Calculated properties

Q: What does HSE06 give for Ba2LuO3F (space group P4/nmm, tetragonal)?
A: The unit cell volume (Z = 2) is 253.3 Å³.

Task: estimate the PBEsol result for Sn2Ge9C (space group P3m1, trigonal).
Answer: unit cell volume 274.7 Å³ and number of atoms in the cell 12

Q: What does r²SCAN give for Cu4HfGeO8 (space group C2/m, monoclinic)?
A: The unit-cell volume is 303.3 Å³ and the number of atoms in the cell is 28.

Q: What does LDA give for C18Cl12 (space group C2/c, monoclinic)?
A: The volume of the conventional unit cell is 2029 Å³, the number of atoms in the cell is 120 and the volume per atom is 16.91 Å³.

Task: estimate the r²SCAN result for YCo2SiC (space group Cmcm, orthorhombic).
Answer: cell volume 257.2 Å³ and number of formula units Z 4

Q: What does PET-MAD-S 1.6 (machine-learned potential) give for cubic BaTiO3 (space group Pm-3m)?
A: The unit cell volume is 63.69 Å³, the number of atoms in the cell is 5 and the volume per atom is 12.74 Å³.

Task: estimate the r2SCANh result for Mg24Al15SbN32 (space group P1).
Answer: unit cell volume 784.1 Å³ and number of atoms in the cell 72

Q: What does PBEsol give for AgAl4 (space group I4/m, tetragonal)?
A: The unit cell volume (10 atoms) is 163.7 Å³.

Task: estimate the vdW-DF-C09 result for W3Mo5N8 (space group P-3m1, trigonal).
Answer: cell volume V 159.8 Å³ and number of formula units Z 1

Q: What does r²SCAN give for Mn3FeIr2 (space group Imma, orthorhombic)?
A: The volume of the conventional unit cell (24 atoms) is 321.6 Å³.

Task: estimate the MACE-MPA-0 (machine-learned potential) result for L12 ScGa3 (space group Pm-3m).
Answer: unit cell volume (Z = 1) 70.25 Å³ and volume per atom 17.56 Å³

Q: What does MACE-MPA-0 (machine-learned potential) give for GaAl5N3P3 (space group P3m1, trigonal)?
A: The volume of the conventional unit cell is 182.0 Å³, the number of formula units Z is 1 and the volume per atom is 15.17 Å³.

Task: estimate the MACE-MPA-0 (machine-learned potential) result for Li4CaZnSn2 (space group R-3m, rhombohedral).
Answer: unit cell volume (hexagonal axes, 24 atoms) 478.8 Å³

Task: estimate the r²SCAN result for Pt4Zn3Ga (space group I4/mmm).
Answer: volume of the unit cell 228.3 Å³ and number of formula units Z 2

Task: estimate the PBEsol result for CdHgZn2Te3Se (space group Cm, monoclinic).
Answer: unit cell volume 471.7 Å³, number of formula units Z 2 and volume per atom 29.48 Å³

Task: estimate the r2SCAN+rVV10+SOC result for Hg8Ge (space group I4/mmm, tetragonal).
Answer: unit-cell volume (Z = 2) 413.1 Å³

Task: estimate the r2SCAN+D3(BJ)-ATM result for RuAl3 (space group P42/mnm).
Answer: cell volume 273.5 Å³, number of atoms in the cell 16 and volume per atom 17.09 Å³

Task: estimate the HSE06 result for Ca6In2O (space group Fm-3m, cubic).
Answer: unit cell volume (36 atoms) 1003 Å³ and volume per atom 27.87 Å³

Task: estimate the r²SCAN result for V3O7 (space group P63/m, hexagonal).
Answer: volume of the unit cell (20 atoms) 308.6 Å³

Q: What does PBEsol give for SrCaFeN2 (space group C2/m, monoclinic) (remark: not the ground state)?
A: The volume of the unit cell is 331.3 Å³ and the number of atoms in the cell is 20.

Task: estimate the r²SCAN result for AgTeS2 (space group Pmn21, orthorhombic).
Answer: conventional cell volume 199.4 Å³ and number of formula units Z 2

Q: What does MACE-MPA-0 (machine-learned potential) give for Au2PdSn3 (space group P-3m1, trigonal)?
A: The unit cell volume (Z = 2) is 272.4 Å³ and the volume per atom is 22.70 Å³.

Q: What does r²SCAN give for ZrGaSi2 (space group Cmcm, orthorhombic)?
A: The unit-cell volume (16 atoms) is 273.9 Å³.

Q: What does r2SCAN+D3 give for ordered BiI0.5Cl0.5 (space group C2/m, monoclinic)?
A: The volume of the conventional unit cell (16 atoms) is 588.5 Å³ and the volume per atom is 36.78 Å³.

Task: estimate the CHGNet 0.3.0+D3(BJ) (machine-learned potential) result for Hf2ZrS6 (space group R-3).
Answer: unit cell volume (hexagonal axes, Z = 3) 598.2 Å³

Q: What does SOGGA give for Ca4Pd4MgZn (space group C2/m, monoclinic)?
A: The volume of the conventional unit cell is 425.5 Å³ and the number of atoms in the cell is 20.

Q: What does r²SCAN give for Sr2CaMgCu4Sb4 (space group C2/m, monoclinic)?
A: The conventional cell volume is 569.3 Å³, the number of formula units Z is 2 and the volume per atom is 23.72 Å³.

Q: What does r²SCAN give for TiAuZn (space group P63/mmc, hexagonal)?
A: The unit-cell volume (Z = 2) is 94.98 Å³.

Q: What does r²SCAN give for Cs2NiGeBr6 (space group P-6m2, hexagonal)?
A: The cell volume V is 668.4 Å³ and the number of atoms in the cell is 20.

Q: What does r²SCAN give for BaSrHfTiO6 (space group Pmm2, orthorhombic)?
A: The unit-cell volume is 134.2 Å³ and the number of formula units Z is 1.

Task: estimate the rev-vdW-DF2 result for SnBi2Se2Te2 (space group R3m, rhombohedral).
Answer: volume of the conventional unit cell (hexagonal axes, 21 atoms) 655.1 Å³

Q: What does r2SCAN+rVV10 give for Sr4As2O (space group I4/mmm, tetragonal)?
A: The unit cell volume (Z = 2) is 379.4 Å³ and the volume per atom is 27.10 Å³.